Calculated properties

## Zr2Fe [Cmcm]
MACE-MPA-0 (machine-learned potential) results
lowest optical phonon at the zone centre (negative if imaginary): 65.68 cm⁻¹

## BaScAgSe3 [Cmcm]
DFT (r2SCAN) results
lowest optical phonon at the zone centre (negative if imaginary): 43.20 cm⁻¹

## NbHgI4 [C2/m]
r²SCAN+D3(BJ) results
lowest optical phonon at the zone centre (negative if imaginary): 27.00 cm⁻¹

## BaLu2O3 [P-3m1]
HSEsol+SOC results
lowest optical phonon at the zone centre (negative if imaginary): 73.23 cm⁻¹